First-principles data

[r²SCAN] Y2Ta3Si4 (P21/c): bulk elastic modulus = 157 GPa
[r²SCAN + SOC] Ba₂TbSbO₆ (Fm3̄m), n-type carriers: thermoelectric power at 300 K and a carrier density of 1e+18 cm⁻³ = -376 μV K⁻¹, thermoelectric power at 300 K and a carrier density of 1e+19 cm⁻³ = -189 μV K⁻¹, thermoelectric power at 300 K and a carrier density of 1e+20 cm⁻³ = -68 μV K⁻¹, thermoelectric power at 300 K and a carrier density of 1e+21 cm⁻³ = -37 μV K⁻¹
[r²SCAN] CdGeO₃ (C2/c): VB1–VB2 splitting = 0.00 eV
[r²SCAN] Ti₂RuCu (P4/mmm): wavelength of the dip in reflectivity = 480 nm, reflectivity at the dip wavelength = 45 %